With r2SCAN+rVV10, we obtain for C₁₂H₁₃CdCl₂N₅ [P-1, triclinic] an elastic constant C44 of 6.6 GPa, an elastic constant C55 of 6.3 GPa, an elastic constant C66 of 8.6 GPa, an elastic constant C14 of -2.3 GPa, an elastic constant C15 of 0.1 GPa and an elastic constant C16 of -2.7 GPa.
Calculations on C₄₂H₂₄N₄ [P-1, triclinic] with r2SCAN+rVV10 yield a valence-band separation E_v1 − E_v2 of 0.51 eV.
With r2SCAN, we obtain for Fe₄MoTi [F-43m, cubic] a bare intraband plasma frequency ħω_p of 3.29 eV, a lowest bulk plasmon energy of 9.66 eV, an absorptance averaged over the solar spectrum in the opaque limit of 38 %, a visible light transmittance of a 10 nm film of 15 % and a mean ε2 over 800–2500 nm (interband only, no Drude term) of 52.
Calculations on a (110) film of La8PtAu2 (about 10 Å thick (on the ordered crystal's own axes), with Lu for the outermost La) with PBEsol yield a computed electronic band gap of 0.00 eV.
With r2SCAN, we obtain for GeLiNd [P-62m, hexagonal] a lightness (L*) of 77, an a* value of -3, a CIELAB b* of 2 and a C*_ab of 3.
With r2SCAN, we obtain for N₃WY [Pmc2₁, orthorhombic] an elastic constant C44 of 74.1 GPa, an elastic constant C55 of 91.3 GPa and an elastic constant C66 of 108 GPa.
Calculations on Be₂F₈Hf [I4₁/acd, tetragonal] with G0W0@r2SCAN (with r2SCAN's spin-orbit coupling added) yield a computed direct bandgap E_g,dir (G0W0 with SOC) of 11.99 eV and a computed ΔE_g (direct minus fundamental, SOC-corrected G0W0) of 0.00 eV.
Calculations on CuO₁₂Ru₂Sr₆ [C2/m, monoclinic] with r2SCAN yield a Sr RMS displacement per axis at 0 K of 0.041 angstrom, a Cu RMS displacement per axis at 0 K of 0.038 angstrom, a Ru RMS displacement per axis at 0 K of 0.030 angstrom and an O RMS displacement per axis at 0 K of 0.062 angstrom.